Simulation summary

When AgHg<sub>3</sub>Li<sub>12</sub> [Pm-3m] is calculated with PBE, the volume of the conventional unit cell (16 atoms) is 276.8 Å³.